Calculated properties

compound, symmetry, system, theory, remark, lowest optical-branch frequency at the BZ center (negative for an imaginary mode) [cm⁻¹]
Ta2CTe2, R-3m, -, r²SCAN+D3(BJ), -, 79.30
tetragonal HfAg₂, P4/nmm, P = 2.5 GPa, PBEsol, -, 69.84
trigonal SnGe₂STe₂, P3m1, P = 4 GPa, PBEsol, -, 69.77
tetragonal ordered MgMnSi₀.₇₅Ge₀.₂₅, I4mm, +1.5% strain applied along the [110] axis, PET-OMat-S (machine-learned potential), not the ground state, 113.3